Pt2NbAl (P4/mmm, tetragonal) / DFT-r2SCAN / energy above hull 31 meV/atom / cohesive energy 6.22 eV/atom / states at Fermi level 0.59 per eV per atom / unenhanced Sommerfeld coefficient 5.56 mJ/(mol K²) / density 13.91 g/cm³ / formation energy with spin-orbit coupling -0.857 eV/atom